Crystal & Symmetry & Functional & Result \\
\hline
CSi$_7$ & P$\bar{4}$m2, tetragonal & DFT-LDA & volume of the conventional unit cell 134.8 Å³; number of formula units Z 1; volume per atom 16.86 Å³ \\
Pb2ZrHfO6 & R3m & r2SCAN-L & volume of the unit cell (hexagonal axes, 30 atoms) 436.1 Å³; volume per atom 14.54 Å³ \\
Cs$_2$KAuF$_6$ & Fm$\bar{3}$m, cubic & HSEsol & conventional cell volume 778.9 Å³; number of formula units Z 4 \\
Rb4HClBr2 & P2/m & r2SCAN+D4 & unit-cell volume 293.2 Å³; number of formula units Z 1 \\
Cs$_2$K$_2$TeSe & Imma, orthorhombic & PBE0 & unit cell volume 1061 Å³; number of formula units Z 4; volume per atom 44.21 Å³ \\
hafnium nitride bromide (HfNBr) & P4/nmm, tetragonal & r2SCAN meta-GGA & unit cell volume (Z = 2) 119.2 Å³ \\
copper cobalt tin sulfide (Cu$_2$CoSnS$_4$) & I$\bar{4}$2m, tetragonal & DFT (PBEsol) & unit cell volume (16 atoms) 297.8 Å³; volume per atom 18.61 Å³ \\
NiPdZn$_2$ & P4/mmm, tetragonal & r2SCAN meta-GGA & unit-cell volume (Z = 1) 51.32 Å³ \\
Ag2S & P212121 & r2SCAN meta-GGA & unit cell volume (12 atoms) 219.5 Å³ \\
NdCu4Si2 & Cmmm, orthorhombic & r2SCAN meta-GGA & volume of the unit cell 210.3 Å³; number of atoms in the cell 14 \\
Ag2ZnSiS2Te2 & C2 & HSE06 hybrid DFT & volume of the unit cell 815.8 Å³; number of formula units Z 4 \\
Sc$_5$Hf$_2$Zr$_5$ & P$\bar{1}$, triclinic & r2SCAN meta-GGA & cell volume V 283.2 Å³; number of atoms in the cell 12 \\